Formula	Symmetry	System	Method	Remark	Result
Mg16Al12Ge	R3m, rhombohedral	-	r2SCAN	-	distance between nearest aluminum atoms 2.67 Å; nearest-neighbour bond length d(Mg–Ge) 2.77 Å; nearest-neighbour bond length d(Mg–Al) 2.86 Å; distance between nearest magnesium atoms 2.99 Å
scandium oxysulfide (Sc2O2S)	P63/mmc, hexagonal	sulfur vacancy, under the most favorable growth conditions for the defect	r2SCAN with HSE06 band edges	further charges may be stable	defect formation energy at mid-gap 0.60 eV
Y2Pd3AuGa4	P-4m2, tetragonal	-	r2SCAN	-	yttrium 4d density of states at the Fermi energy per eV per yttrium atom 0.91; palladium 4d density of states at the Fermi energy per eV per palladium atom 0.25; gold 5d density of states at the Fermi energy per eV per gold atom 0.15; gallium 4s density of states at the Fermi energy per eV per gallium atom 0.048; gallium 4p density of states at the Fermi energy per eV per gallium atom 0.53
Nd3WO6(BO3)	P63, hexagonal	-	r2SCAN	-	11 component of the elastic stiffness tensor in Voigt notation 221 GPa; 12 component of the elastic stiffness tensor in Voigt notation 96.4 GPa; 13 component of the elastic stiffness tensor in Voigt notation 89.1 GPa; 33 component of the elastic stiffness tensor in Voigt notation 212 GPa; 44 component of the elastic stiffness tensor in Voigt notation 56.4 GPa